hybrid DFT (HSE06) gives a Mg–F defect pair (Mg$_{Hf}$–F$_{O}$) in ferroelectric orthorhombic HfO$_2$ (remark: the host may rearrange around F_O–Mg_Hf(+1)) a metastable trap level E$_t$ − E$_v$ (+/0) of 1.21 eV and a metastable trap depth E$_c$ − E$_t$ (+/0) of 4.87 eV.
hybrid DFT (HSE06) gives a H–F defect pair (H$_{i}$–F$_{O}$) in hafnon (HfSiO$_4$) a metastable trap level E$_t$ − E$_v$ (2+/+) of 5.74 eV, a metastable trap depth E$_c$ − E$_t$ (2+/+) of 1.50 eV, a metastable trap level E$_t$ − E$_v$ (+/0) of 2.13 eV, a metastable trap depth E$_c$ − E$_t$ (+/0) of 5.11 eV, a metastable trap level E$_t$ − E$_v$ (0/-) of 6.79 eV and a metastable trap depth E$_c$ − E$_t$ (0/-) of 0.45 eV.
hybrid DFT (HSE06) predicts that an Y–Y defect pair (Y$_{Zr}$–Y$_{Hf}$) in HfZrO$_4$ (No. 7) (alloy with ordered site occupancy) has a metastable trap level E$_t$ − E$_v$ (0/-) of 1.12 eV, a metastable trap depth E$_c$ − E$_t$ (0/-) of 4.46 eV, a metastable trap level E$_t$ − E$_v$ (-/2-) of 0.71 eV and a metastable trap depth E$_c$ − E$_t$ (-/2-) of 4.87 eV.
hybrid DFT (HSE06) predicts that a vacancy–Hf defect pair (Va$_{Si}$–Hf$_{Si}$) in alpha-quartz SiO$_2$ (No. 154) (remark: the host may rearrange around Hf_Si–v_Si(-1); Hf_Si–v_Si can rearrange into a lower defect) has a metastable trap level E$_t$ − E$_v$ (-/2-) of 5.95 eV and a metastable trap depth E$_c$ − E$_t$ (-/2-) of 1.83 eV.
DFT (r2SCAN) predicts that a N–Ge defect pair (N$_{O}$–Ge$_{Zr}$) in monoclinic ZrO$_2$ has a metastable trap level E$_t$ − E$_v$ (3+/2+) of 1.49 eV, a metastable trap level E$_t$ − E$_v$ (2+/+) of 1.06 eV, a metastable trap level E$_t$ − E$_v$ (+/0) of 1.62 eV, a metastable trap level E$_t$ − E$_v$ (0/-) of 1.23 eV, a metastable trap level E$_t$ − E$_v$ (-/2-) of 3.66 eV and a metastable trap level E$_t$ − E$_v$ (2-/3-) of 3.36 eV.
hybrid DFT (HSE06) predicts that N on O's site next to Si on Ga's site in β-Ga2O3 (C2/m) has a metastable trap level E$_t$ − E$_v$ (4+/3+) of 1.27 eV and a metastable trap depth E$_c$ − E$_t$ (4+/3+) of 2.91 eV.
DFT (r2SCAN) gives P on N's site next to interstitial H in wurtzite GaN (P63mc) a metastable trap level E$_t$ − E$_v$ (0/-) of 1.55 eV.
hybrid DFT (HSE06) gives a N–F defect pair (N$_{O}$–F$_{O}$) in bixbyite Y$_2$O$_3$ (remark: F_O–N_O(+5) may not be converged) a metastable trap level E$_t$ − E$_v$ (5+/4+) of 1.06 eV and a metastable trap depth E$_c$ − E$_t$ (5+/4+) of 4.59 eV.
hybrid DFT (HSE06) gives a vacant Ti site (Va$_{Ti}$) in anatase TiO$_2$ (No. 141) (remark: the host may rearrange around v_Ti(0)) a metastable trap level E$_t$ − E$_v$ (0/-) of 2.06 eV and a metastable trap depth E$_c$ − E$_t$ (0/-) of 1.59 eV.
PBE0 predicts that La vacancy in hexagonal La2O3 (P-3m1) has a metastable trap level E$_t$ − E$_v$ (2-/3-) of 1.36 eV.
hybrid DFT (HSE06) gives Bi on Si's site next to interstitial Cl in diamond cubic Si (Fd-3m) (remark: Bi_Si–Cl_i(+2) is lower with its parts further apart) a metastable trap level E$_t$ − E$_v$ (2+/+) of 0.70 eV and a metastable trap depth E$_c$ − E$_t$ (2+/+) of 0.45 eV.